{"compound": "B2 N1 Sb1", "space_group": "P3m1", "method": "PET-OMat-S (machine-learned potential)", "unit-cell volume [Å³]": 48.09, "number of formula units Z": 1}
{"compound": "cubic Li2S", "method": "PET-OMat-S (machine-learned potential)", "unit cell volume (12 atoms) [Å³]": 184.9, "volume per atom [Å³]": 15.41}
{"compound": "HfTa2N", "space_group": "Cmc21", "method": "DFT-r2SCAN", "volume of the unit cell [Å³]": 246.8, "number of atoms in the cell": 16, "volume per atom [Å³]": 15.42}
{"compound": "Cu1 Mn1 O3", "space_group": "P-1", "method": "DFT-r2SCAN", "conventional cell volume [Å³]": 96.30, "number of atoms in the cell": 10}
{"compound": "Ag(XeF2)2(PF6)", "space_group": "I4/mcm", "method": "r2SCAN+rVV10", "unit cell volume [Å³]": 854.6, "number of formula units Z": 4}
{"compound": "Ga2 Sr1", "space_group": "P6/mmm", "method": "DFT-PBE", "volume of the unit cell [Å³]": 79.76, "number of atoms in the cell": 3}
{"compound": "Al3 Hg2", "space_group": "P-3m1", "method": "PET-OMAD-S (machine-learned potential)", "volume of the conventional unit cell (Z = 1) [Å³]": 102.7, "volume per atom [Å³]": 20.53}
{"compound": "ScGa3O6", "space_group": "Cm", "method": "TPSS", "unit cell volume [Å³]": 227.8, "number of atoms in the cell": 20}
{"compound": "MgPt4Ag", "space_group": "F-43m", "method": "DFT-r2SCAN", "volume of the conventional unit cell (24 atoms) [Å³]": 411.3}
{"compound": "Mg1 Se2 Sn3 Te2", "space_group": "R3m", "method": "PET-OMat-S (machine-learned potential)", "cell volume V (hexagonal axes, 24 atoms) [Å³]": 696.4}
{"compound": "N1 Si1 Zr3", "space_group": "Cmcm", "method": "DFT-PBEsol", "unit cell volume (Z = 4) [Å³]": 324.0}
{"compound": "A15 Fe", "method": "DFT (LDA)", "unit cell volume [Å³]": 83.69, "number of atoms in the cell": 8}